r²SCAN+rVV10 run on monoclinic GdTlP2S6 (P2_1, monoclinic), Mössbauer signal from 155Gd nuclei finished: Gd IS (vs. SmPd3 source) = 0.61 mm/s, Gd Mössbauer quadrupole coupling constant e²qQ = -3.17 mm/s, Vzz(Gd) = -7.20 ×10²¹ V/m², quadrupole asymmetry parameter for gadolinium = 0.91